DFT results

CoMg$_6$CuO$_8$ in P4/mmm; r2SCAN+U; magnetization 0.16 T; electron spin polarisation at ε$_F$ 87 %
K2CeU2S6 in C2/m; r2SCAN+rVV10; magnetization 0.22 T; electron spin polarisation at ε$_F$ 100 %
In$_5$Ba$_6$ in Immm; r2SCAN; magnetization 0.026 T; electron spin polarisation at ε$_F$ -82 %
Ba2Cu3In in Fmmm; r2SCAN; magnetization 0.020 T; electron spin polarisation at ε$_F$ -10 %
Co$_4$EuLiP$_4$ in P4/mmm; r2SCAN; magnetization 0.69 T; electron spin polarisation at ε$_F$ 36 %
NiTe$_2$Se$_2$ in C2/m; r2SCAN+rVV10; magnetization 0.023 T; electron spin polarisation at ε$_F$ 35 %
PaHgCl$_4$ in Imma; r2SCAN+rVV10; magnetization 0.058 T
SrYRh6B4 (strontium yttrium rhodium boride) in No. 47; r2SCAN; magnetization 0.015 T; electron spin polarisation at ε$_F$ 8 %
LaYGe in I4/mmm; r2SCAN; magnetization 0.13 T; electron spin polarisation at ε$_F$ 44 %
HfNpSrO$_6$ in P$\bar{3}$1c; r2SCAN+U; magnetization 0.083 T
Li6Zr6HCl18 in P1; r2SCAN; magnetization 0.018 T
YCe$_5$N$_6$ in C2/m; r2SCAN; magnetization 0.20 T; electron spin polarisation at ε$_F$ 70 %